Simulation summary

DFT (LDA) run on Al2HgTe4 (space group #111) finished: volume of the unit cell = 213.8 Å³, number of formula units Z = 1
r2SCAN+rVV10 run on Ba4N2Cl (space group #166) finished: unit-cell volume (hexagonal axes, 21 atoms) = 640.3 Å³